{"compound": "LaAlSe2", "space_group": "P2_1", "method": "PET-MAD-S 1.6 (machine-learned potential)", "ΔHf [eV atom⁻¹]": -1.49}
{"compound": "CdAg2TiS4", "space_group": "I-4", "method": "r2SCAN", "ΔHf [eV atom⁻¹]": -0.81}
{"compound": "La6P2Se3S", "space_group": "C2", "method": "LDA", "remark": "doubtful: it includes the strain energy of another functional's geometry", "ΔHf [eV atom⁻¹]": -1.96}
{"compound": "cristobalite-type boron phosphate", "space_group": "I-4", "method": "PBE+D3", "ΔHf [eV atom⁻¹]": -2.31}